Simulation summary

crystal & space group & case & experimental value & functional & remark & result \\
\hline
Ir3PtCu2B3 & Amm2 & - & - & DFT (r2SCAN) & metallic, and in good metals electrons carry most of the heat & bulk/shear modulus ratio 2.86; longitudinal sound velocity 4.98 km/s; S-wave velocity V$_{S}$ 2.43 km/s; Debye-averaged speed of sound 2.73 km/s; θ$_{D}$ 362 K; κ$_{L}$,min 1.1 W/(m·K) \\
BeHgS$_4$Zn$_2$ & #160 & - & - & TASK & - & conduction-band effective mass 0.29 m0 \\
In$_{2}$Ga$_{2}$SbAs$_{3}$ & P4mm & - & - & PET-OMAD-S (machine-learned potential) & - & θ$_{D}$ from the mean sound velocity 215.8 K \\
Ba$_{8}$Al$_{10}$O$_{5}$(BO$_{3}$)$_{12}$ & P$\bar{1}$ & aluminum-on-boron antisite defect (AlB), 2i site at (0.4, 0.72, 0.65), under the growth conditions most favorable for the defect & - & r²SCAN with HSE06 band edges & - & charge-state 0 formation energy (E$_{F}$ at the VB maximum) 0.91 eV; charge-state -1 formation energy (E$_{F}$ at the VB maximum) 6.78 eV; charge-state -2 formation energy (E$_{F}$ at the VB maximum) 12.49 eV \\
TaRh2Ir & P4/mmm & - & - & DFT (r2SCAN) & metallic, and in good metals electrons carry most of the heat & bulk/shear modulus ratio 1.66; longitudinal sound velocity 5.79 km/s; S-wave velocity V$_{S}$ 3.35 km/s; Debye-averaged speed of sound 3.72 km/s; θ$_{D}$ 453 K; κ$_{L}$,min 1.2 W/(m·K) \\
BaAu$_{2}$S$_{2}$ & I4$_{1}$/amd & - & - & a model fitted to full electron-phonon transport (PBEsol, on bands fitted to HSE06's, with spin-orbit coupling) & - & n-type PF_max (averaged over directions, model fitted to full electron-phonon matrix elements) 7.1 μW/(cm K²) \\
BaIn$_{2}$Se$_{2}$S$_{2}$ & Cccm & absolute temperature 600 K & - & r²SCAN+rVV10 & - & median mean free path (MFP) of heat-conducting phonons 23 nm; median group speed of heat-conducting phonon modes 1.7 km/s; median phonon scattering time for heat-carrying modes 13 ps \\
Ge/Si$_{0.875}$Ge$_{0.125}$, coherently strained to (001)-oriented Si$_{0.875}$Ge$_{0.125}$ & - & - & - & HSE06+SOC & - & CBM of Si$_{0.875}$Ge$_{0.125}$ relative to Ge -0.370 eV; VBM of Ge relative to Si$_{0.875}$Ge$_{0.125}$ 0.921 eV; computed bandgap of Ge 0.520 eV; computed bandgap of Si$_{0.875}$Ge$_{0.125}$ 1.07 eV \\
KInSi & P$\bar{6}$m2 & - & - & GAM & - & m$_{h}$* (harmonic average over directions) 0.482 m0; polycrystalline shear modulus in the Voigt-Reuss-Hill approximation 17.10 GPa; Hill-averaged Young's modulus 42.05 GPa; stiffness matrix element C11 90.08 GPa; stiffness matrix element C12 26.95 GPa \\
GdRu$_{2}$Al$_{10}$ & Cmcm & - & - & DFT (r2SCAN) & - & enthalpy of formation -0.56 eV per atom \\
C15 SrRh$_{2}$ & - & - & - & DFT (r2SCAN) & - & slope of ln(magnetic moment) vs. ln(volume) 1.67; bulk modulus −V(∂P/∂V) 118 GPa \\
Ba$_{2}$HgBi$_{2}$ & Ibam & - & - & DFT (PBEsol) & - & volume per atom 38.8 A^3/atom \\
ZrRhPdAu & Pmmm & +1.6% uniaxial strain parallel to [010] & - & DFT (r2SCAN) & - & min. optical phonon freq. at Γ (imag. as negative) 113.5 cm⁻¹ \\
RbScHgF6 & P312 & - & - & r²SCAN+rVV10 & doubtful: it includes the strain energy of another functional's geometry & enthalpy of formation -3.10 eV per atom \\
La5Cu2Au5 & C2/m & - & - & DFT (r2SCAN) & - & electron occupation of the 5d subshell per gold atom 9.6; Au 5d-band center vs. E$_{F}$ (occupied states) -5.04 eV \\
W3MoTe8 & P-6m2 & - & - & r²SCAN+rVV10 and r²SCAN & - & elastic stiffness constant C$_{11}$ 137 GPa; elastic stiffness constant C$_{12}$ 28.3 GPa; elastic stiffness constant C$_{13}$ 11.2 GPa; elastic stiffness constant C$_{33}$ 44.1 GPa; elastic stiffness constant C$_{44}$ 18.8 GPa \\
CaCu2Si2 & I4/mmm & - & bulk modulus 93 GPa & DFT (r2SCAN) & - & wavenumber shift per unit pressure of the highest-lying mode 8.0 cm-1/GPa; Grüneisen parameter of the highest-frequency mode 1.98; minimum mode Grüneisen parameter γ$_{min}$ (ω ≥ 50 cm-1) 1.48; B 100 GPa \\
BeZn$_{2}$Te$_{3}$ & P3m1 & pressure: 2 GPa & - & PET-MAD-S 1.6+D3(BJ) (machine-learned potential) & - & volume per atom 25.1 A^3/atom \\
Ga$_{4}$GeSb$_{2}$Se & I$\bar{4}$2m & - & - & r²SCAN+rVV10 & without LO-TO splitting & ω$_{max}$(Γ) 268 cm⁻¹ \\
SrCo2Ga2B & P4/mmm & - & - & DFT (r2SCAN) & - & computed bandgap 0.00 eV \\
Y$_{3}$Bi$_{2}$Se & P$\bar{3}$m1 & - & - & Eliashberg theory (on r²SCAN's linear response, with PBEsol's spin-orbit correction) & - & r2SCAN electronic specific heat coefficient γ, including any spin-orbit correction 6.01 mJ/(mol K²); anisotropic Eliashberg Tc with the r2SCAN functional (incl. SOC correction, if any) 0.0 K; electron-phonon coupling constant λ 0.35; isotropic Eliashberg T$_{c}$ 0.0 K; product λ⟨ω²⟩ of EPC constant and mean square phonon frequency in r2SCAN, with any SOC correction 68 meV²; logarithmic average phonon frequency ω$_{log}$ in r2SCAN, including any spin-orbit correction 12.4 meV \\
Rb$_{2}$NaNbSe$_{4}$ & Fddd & - & - & r²SCAN+rVV10 & - & E above hull 39 meV/atom; E$_{coh}$ 3.79 eV per atom; ρ$_{calc}$ 3.65 g/cm3 \\
Sr$_{4}$Ru$_{3}$O$_{10}$ & I4/mmm & - & - & DFT (r2SCAN) & metallic, and in good metals electrons carry most of the heat & bulk/shear modulus ratio 1.88; longitudinal sound velocity 6.75 km/s; S-wave velocity V$_{S}$ 3.77 km/s; Debye-averaged speed of sound 4.19 km/s; θ$_{D}$ 533 K; κ$_{L}$,min 1.4 W/(m·K) \\
largely disordered Au$_{3}$Re–amorphous Al$_{2}$O$_{3}$ interface, with 4.5 interfacial O atoms per nm² & - & - & - & DFT (r2SCAN) & a learned potential made the glass & work function of the metal surface exposed by separating the interface 6.016 eV \\